Simulation summary

| Crystal | Symmetry | Method | Result |
|---|---|---|---|
| monoclinic Na3LiSn2O6 | C2/m | r²SCAN | conventional cell volume 275.3 Å³; number of formula units Z 2; volume per atom 11.47 Å³ |
| trigonal Sc2GaN3 | P-3m1 | PET-OMAD-S (machine-learned potential) | unit-cell volume 63.33 Å³; number of atoms in the cell 6 |
| rhombohedral VW2N3 | R32 | LDA | cell volume V (hexagonal axes, 36 atoms) 339.1 Å³ |
| orthorhombic Ta2Cu | Fmmm | r²SCAN | unit-cell volume (Z = 4) 192.1 Å³; volume per atom 16.01 Å³ |
| Sn2BO3Br | P321 | LAK | unit cell volume 142.7 Å³; number of atoms in the cell 7 |
| monoclinic CdSnO3 | C2/m | PBEsol | unit cell volume (20 atoms) 274.3 Å³ |
| monoclinic NbCdCl4 | C2/m | rVV10 | unit cell volume (12 atoms) 313.2 Å³ |
| tetragonal GdPt2Si2 | P4/nmm | PBEsol | unit cell volume (10 atoms) 170.4 Å³ |
| monoclinic Gd2Ge2O7 | C2/m | rigid-ion Morse (force field) | unit cell volume (Z = 2) 323.6 Å³; volume per atom 14.71 Å³ |
| monoclinic LiInSi2O6 | C2/c | SevenNet-0 (machine-learned potential) | unit cell volume 469.8 Å³; number of atoms in the cell 40 |
| hcp Mg | - | optB88-vdW | volume of the conventional unit cell (2 atoms) 45.54 Å³; volume per atom 22.77 Å³ |
| Pb2Cd2SeSTe2 | Pm | PET-MAD-S 1.6 (machine-learned potential) | cell volume V (8 atoms) 225.3 Å³ |
| orthorhombic LiScRu2O6 | Pmc21 | SevenNet-l3i5 (machine-learned potential) | conventional cell volume (20 atoms) 208.5 Å³ |
| BaPtO3 | Cmcm | r²SCAN | cell volume 275.5 Å³; number of formula units Z 4 |
| orthorhombic La3Cu4Pb4 | Immm | r²SCAN | unit cell volume (22 atoms) 528.7 Å³ |
| tetragonal Cu2NiSn | P4/mmm | AM05 | unit cell volume (Z = 1) 52.99 Å³; volume per atom 13.25 Å³ |
| ilmenite FeTiO3 | R-3 | PBEsol, at 300 K with vibrations, on the crystal relaxed again in that | volume of the conventional unit cell (hexagonal axes, Z = 6) 307.2 Å³; volume per atom 10.24 Å³ |
| Nd2CoGe2 | C2/m | PBEsol | unit cell volume (Z = 4) 415.2 Å³ |
| C15 TaCo2 | Fd-3m | rev-vdW-DF2 | unit cell volume 298.3 Å³; number of formula units Z 8; volume per atom 12.43 Å³ |
| Cu5Ga3S7 | P1 | r²SCAN | volume of the conventional unit cell 271.9 Å³; number of formula units Z 1 |
| trigonal Ca2(CN2)F2 | P-3m1 | r²SCAN+rVV10 | unit cell volume (Z = 1) 97.65 Å³ |
| orthorhombic MgSO4 | Cmcm | PBE | unit-cell volume 278.4 Å³; number of atoms in the cell 24 |
| tetragonal ScRh | P4/mmm | r²SCAN | unit cell volume (2 atoms) 33.09 Å³; volume per atom 16.54 Å³ |
| tetragonal Au4Al | I4/m | r²SCAN | conventional cell volume 169.9 Å³; number of atoms in the cell 10 |